We ran r²SCAN+rVV10 on C6H6CuN5 (Pmmn, no. 59) and found that its highest phonon frequency is 3107 cm-1, its mean phonon frequency is 952 cm-1, its Debye temperature of the mean phonon frequency is 1826 K, its widest phonon gap is 804 cm-1, its zero point energy is 177.0 meV/atom and its isochoric specific heat at 298 K is 1.10 J/(g K).
We ran r2SCAN meta-GGA on AuBa4Zn3 (Pmm2, no. 25) (remark: metallic, and in good metals electrons carry most of the heat) and found that its bulk over shear modulus is 5.13, its longitudinal sound speed is 2.31 km/s, its transverse sound speed is 0.91 km/s, its mean sound speed is 1.03 km/s, its Debye temperature is 94 K and its minimum lattice thermal conductivity is 0.22 W/(m K).
We ran r2SCAN meta-GGA on Au6Cu5In (P2/m, no. 10) and found that its electrons per atom (filled shells, In 5p) is 2.7 and its band centre from the Fermi level (filled shells, In 5p) is -4.28 eV.
When AlCFeY2 (P4/mmm, no. 123) is calculated with r2SCAN meta-GGA, the net moment is 0.00 μB/atom.